{"formula": "YbCoGaO₄", "sg": "R3m", "xc": "r2SCAN+U", "in-plane electron effective mass m*ab [m_e]": 44, "electron m* (∥ c) [m_e]": 38}
{"formula": "Ag₄BiSb", "sg": "F4̄3m", "case": "neutral Ag-on-Sb antisite, 48-atom supercell, elemental reference states", "xc": "mBEEF", "remark": "doubtful: it includes the strain energy of another functional's geometry", "formation energy [eV]": -0.4}
{"formula": "CuIrTeO₆", "sg": "P3̄1c", "xc": "HSE06 hybrid DFT", "max abs(m) in Cu atomic spheres [μ_B]": 0.81, "max abs(m) in Ir atomic spheres [μ_B]": 0.52}
{"formula": "TeSO₄", "sg": "Ima2", "case": "vacant O site, 8c site at fractional coordinates (0.07, 0.64, 0.5), growth optimized for forming this defect", "xc": "r2SCAN with HSE06 band edges", "remark": "By its imaginary polar vibration the perfect crystal would distort at 0 K, and these numbers are for the undistorted form", "formation energy (charge +2, Fermi level at VBM) [eV]": -2.52, "formation energy (charge +1, Fermi level at VBM) [eV]": -0.90, "formation energy (charge 0, Fermi level at VBM) [eV]": 1.01, "formation energy (charge -1, Fermi level at VBM) [eV]": 3.75, "formation energy (charge -2, Fermi level at VBM) [eV]": 6.58}
{"formula": "In2O3", "sg": "C2/m", "xc": "r2SCAN meta-GGA", "static dielectric constant ε0": 21}
{"formula": "Cr₂Ni₉Ir", "sg": "P1̄", "xc": "r2SCAN meta-GGA", "plasma frequency ωp [eV]": 2.36, "RMS Fermi velocity [×10⁵ m/s]": 1.44, "λ × ρ0 [×10⁻¹⁶ Ω m²]": 14.5, "minimum plasma energy ħω_p [eV]": 2.14, "maximum plasma frequency [eV]": 2.65, "ρ × λ (best axis) [×10⁻¹⁶ Ω m²]": 12.3}
{"formula": "AgF", "sg": "P6₃/mmc", "xc": "r2SCAN shifted to the HSE06 gap", "n⊥c (λ = 589 nm)": 2.02, "refractive index along the c axis at 589 nm": 2.04, "experimental value": "AgF (phase not stated): refractive index = 1.73 (long-wavelength limit, n infinity)"}
{"formula": "Ba3Pt2ZrO9", "sg": "P63/mmc", "case": "holes", "xc": "HSE06 + SOC", "S at carrier concentration 1e+18 cm⁻³ and T = 900 K [μV/K]": 801, "S at carrier concentration 1e+19 cm⁻³ and T = 900 K [μV/K]": 603, "S at carrier concentration 1e+20 cm⁻³ and T = 900 K [μV/K]": 404, "S at carrier concentration 1e+21 cm⁻³ and T = 900 K [μV/K]": 206}